Simulation summary

Be$_2$SeTe (space group I$\bar{4}$2d) ((100) plane strained biaxially by +1.5%) was studied in B3PW91, where its computed E$_g$ equals 3.31 eV.
Within r2SCAN meta-GGA, K$_2$Se$_4$SnTh (space group P2/m) is found to have a computed E$_g$ of 1.53 eV.
RbInBr4 (space group Pnna) was studied in HSE06 hybrid DFT, where its computed E$_g$ equals 4.31 eV.
Within HSE06 hybrid DFT, Cs4YAc3O8 (space group R-3m) is found to have a computed E$_g$ of 3.54 eV.